DFT results

Task: estimate the r²SCAN result for ThHf₂Fe₉ [P6₃/mmc].
Answer: μ_0M (r2SCAN) 1.22 T, self-consistent r2SCAN anisotropy field 7.0 T, upper bound on (BH)_max from self-consistent r2SCAN 297 kJ/m³ and hardness parameter κ from self-consistent r2SCAN calculations 1.69